DFT results

* PdFe6 [C2/m, No. 12]: PBEsol volume of the conventional unit cell (Z = 2) 164.9 Å³
* NbIr2 [Fd-3m]: PET-OMat-S (machine-learned potential) volume of the conventional unit cell (Z = 8) 390.3 Å³
* BaCaAsF [P4/nmm]: HSE06 volume of the conventional unit cell (Z = 2) 215.7 Å³, volume per atom 26.96 Å³
* Y2BiSbO7 [Imma]: PW91 volume of the conventional unit cell 631.4 Å³, number of formula units Z 4
* Sc2InAlGaN5 [Cm, No. 8]: SevenNet-0 (machine-learned potential) volume of the conventional unit cell 221.0 Å³, number of formula units Z 2, volume per atom 11.05 Å³
* CaCu2S2 [I4/mmm, No. 139]: r2SCAN volume of the conventional unit cell (10 atoms) 166.8 Å³
* PdNiSn4 [P4/mmm, No. 123]: AM05 volume of the conventional unit cell (6 atoms) 126.1 Å³, volume per atom 21.01 Å³
* barium selenide [P63/mmc, No. 194]: PBEsol volume of the conventional unit cell (4 atoms) 138.6 Å³, volume per atom 34.65 Å³